Nb₂S₅ in P2/m was studied in GGA-PBE, where its cell volume V equals 172.8 Å³ and its number of atoms in the cell equals 7.

DyFeSi in P4/nmm was studied in r²SCAN, where its unit cell volume equals 107.9 Å³ and its number of atoms in the cell equals 6.

Within r2SCAN+rVV10, LaAlSiS₅ in Pna2₁ is found to have a cell volume V of 684.5 Å³ and a number of atoms in the cell of 32.

Mg5ZnAl4N8 in P1 was studied in GGA-PBEsol, where its volume of the conventional unit cell equals 199.3 Å³ and its number of formula units Z equals 1.

Au₂HgSiSTe₂Se in Cm was studied in PET-OMat-S (machine-learned potential), where its cell volume (16 atoms) equals 462.3 Å³.

Ti₄Hf₄CN₇ in Amm2 was studied in PET-MAD-S 1.6 (machine-learned potential), where its volume of the conventional unit cell (Z = 2) equals 345.3 Å³ and its volume per atom equals 10.79 Å³.

Within r²SCAN, GaAl5P3As3 in P3m1 is found to have a volume of the unit cell (Z = 1) of 259.8 Å³.

Cd₄SSe₃ in P3m1 was studied in PET-OMat-S (machine-learned potential), where its unit cell volume equals 231.5 Å³ and its number of formula units Z equals 1.

La₅Pb₃ in P6₃/mcm was studied in PBE+D3(BJ), where its unit cell volume equals 552.1 Å³, its number of formula units Z equals 2 and its volume per atom equals 34.51 Å³.

Within HSE, Mg₂GaSbN₄ in Pm is found to have a cell volume (Z = 1) of 103.0 Å³.

Within r2SCAN+rVV10, Fr₂KInSb₂ in Ibam is found to have a unit cell volume of 1031 Å³ and a number of atoms in the cell of 24.

Within r²SCAN, LaTc₂C₂ in Fddd is found to have a unit cell volume of 577.6 Å³, a number of atoms in the cell of 40 and a volume per atom of 14.44 Å³.